ZrHf2N2 in R-3m by Eliashberg theory (on r2SCAN's linear response, with PBEsol's spin-orbit correction) → λep⟨(ħω)²⟩ in r²SCAN, including any correction for spin–orbit coupling 489 meV², logarithmic moment ω_log of the Eliashberg spectral function at the r2SCAN level, after any spin-orbit correction 26.6 meV